Computed values

Compound  Space group  Case  Method  Result
Ba$_{4}$Si$_{3}$O$_{10}$  I4/mmm  -  PBEsol  volume per atom 12 Å³ per atom
fluorite CaF$_{2}$(110) covered by tetragonal AgAlS$_{2}$(101), fit 2  -  -  r2SCAN+rVV10  work per unit area to separate the interface into two free surfaces 0.928 J/m²; shortest nearest-neighbour distance across the interface 1.73 Å; interfacial dipole shift 2.76 eV
Rb$_{2}$ReBr$_{5}$F  I4mm  -  HSE06  computed direct band gap 2.79 eV
M'-type lutetium tantalate  -  F substitutional on O, 4g (0.25, 0.08, 0.59)  r2SCAN with HSE06 band edges  zero-phonon transition energy for hole capture by the q = 0 defect 4.49 eV; relaxation energy E$_{rel}$ (hole capture, initial charge 0) 0.91 eV; avg. phonon energy (h⁺ capture at q = 0) 74 meV; HR factor S, lower limit (h⁺ capture, charge state 0) 12.2; classical barrier for nonradiative hole capture in charge state 0 3.52 eV; PL peak position for radiative hole capture by the 0 charge state 3.58 eV
brannerite cadmium metavanadate  -  missing Cd atom  r2SCAN with HSE06 band edges  (2+/3+) charge transition level above the VBM 0.76 eV; (2+/3+) charge transition level below the CBM 2.93 eV; (2-/2+) charge transition level above the VBM 1.42 eV; (2-/2+) charge transition level below the CBM 2.27 eV
In$_{2}$GaAlN$_{4}$  Amm2  +1% [100] uniaxial strain, lateral dimensions fixed  HSE06  computed electronic band gap 1.8 eV
ZnIn$_{4}$Ga  I422  -  r2SCAN  elastic tensor component C$_{11}$ 55.7 GPa; elastic tensor component C$_{12}$ 40.2 GPa; elastic tensor component C$_{13}$ 46.2 GPa; elastic tensor component C$_{33}$ 51.4 GPa; elastic tensor component C$_{44}$ 8.2 GPa; elastic tensor component C$_{66}$ 10.2 GPa
La2AlCrS6  P21/c  -  r2SCAN  m$_{e}$* 1.10 m_e